| Formula | Space group | System | Method | Result |
|---|---|---|---|---|
| NiHo2BaO5 | Immm | transition: Néel | r²SCAN linear response | mean-field Néel temperature by linear response 281 K; Curie-Weiss temperature by linear response -265 K; magnon bandwidth by linear response 80 meV; magnon speed by linear response 45.4 km/s |
| CuSrO2 | P4_2/mmc | - | r²SCAN linear response, mean field | mean-field Néel temperature by linear response 431 K |